Compound, Symmetry, Theory, Result, measured
PbSiO3, Pna2_1, r²SCAN, mass density 5.86 g/cm³; cohesive energy per atom 5.55 eV per atom, PbSiO3 (phase not stated): density 6.49 g/cm³ (298 K)
Cr3Si11O16Se9, C2/m, r2SCAN+rVV10, mass density 3.46 g/cm³; signed distance to the hull of all other phases (positive above) 35 meV/atom; cohesive energy per atom 5.54 eV per atom, -
Li2SrTiO4 (lithium strontium titanium oxide), I-42m, r²SCAN, mass density 3.69 g/cm³; cohesive energy per atom 5.54 eV per atom, -
MgHg3, Pm-3m, r²SCAN, mass density 11.64 g/cm³; cohesive energy per atom 0.84 eV per atom; density of states at the Fermi level 0.33 per eV per atom, -
Ba2InTaO6, Fm-3m, r²SCAN, mass density 7.73 g/cm³; signed distance to the hull of all other phases (positive above) -71 meV/atom; cohesive energy per atom 6.13 eV per atom, -
Na2HPO4, P2_1, r²SCAN, mass density 2.61 g/cm³; signed distance to the hull of all other phases (positive above) -5 meV/atom; cohesive energy per atom 4.58 eV per atom, "Na2HPO4 (nahpoite, P21/m): density 2.58 g/cm³ (X-ray density from cell)"
Yb2NiSi (ytterbium nickel silicide), Amm2, r²SCAN, mass density 8.47 g/cm³; cohesive energy per atom 3.87 eV per atom; density of states at the Fermi level 1.216 per eV per atom, -
Hf-Zr-Fe compound HfZr3Fe8, R3m, r²SCAN, mass density 8.40 g/cm³; signed distance to the hull of all other phases (positive above) 1 meV/atom; cohesive energy per atom 5.28 eV per atom; density of states at the Fermi level 0.55 per eV per atom, -
TaOsSi (tantalum osmium silicide), Pnma, r²SCAN, mass density 14.95 g/cm³; signed distance to the hull of all other phases (positive above) -136 meV/atom; cohesive energy per atom 7.52 eV per atom; density of states at the Fermi level 0.57 per eV per atom, -
Sc2GaN3 (scandium gallium nitride), Immm, PBEsol, "mass density 5.247 g/cm³; average nearest-neighbor distance 2.168 Å; unit cell dimension a 3.108 Å; cell parameter along the b axis 4.459 Å; cell parameter along the c axis 9.210 Å; ⟨dNN⟩ (Ga site, 6-fold coordination) 2.181 Å", -
Co3Ru6Ga7, P4/mmm, PBE, mass density 9.88 g/cm³; signed distance to the hull of all other phases (positive above) 45 meV/atom; cohesive energy per atom 4.83 eV per atom; density of states at the Fermi level 0.95 per eV per atom, -
MnCrCl4 (manganese chromium chloride), Fdd2, r2SCAN+U, mass density 3.00 g/cm³; signed distance to the hull of all other phases (positive above) 23 meV/atom, -